First-principles data

KLaTi2O6 [C2/m] by DFT (LDA) -> CBM effective mass 1.20 m0
Sn3S5Se [P31m], -0.75% biaxial strain in the (0001) plane by HSEsol -> theoretical VBM–CBM gap 2.02 eV
antifluorite sodium monoxide, mobile holes (h⁺) by HSE06 + SOC (remark: The holes are so heavy that they may hop rather than move in bands, which the calculation assumes) -> maximum power factor divided by relaxation time at 300 K 40 ×10¹⁰ W/(m K² s), maximum power factor divided by relaxation time at 600 K 50 ×10¹⁰ W/(m K² s), maximum power factor divided by relaxation time at 900 K 52 ×10¹⁰ W/(m K² s)
FePtCu [Imm2] by DFT-r2SCAN -> C44 105 GPa, C55 46.5 GPa, C66 102 GPa